Calculated properties

1. ZrPdSb (Pnma): PBEsol magnetic moment 0.00 μB/formula unit
2. half-Heusler YNiSb: r2SCAN magnetic moment 0.00 μB/formula unit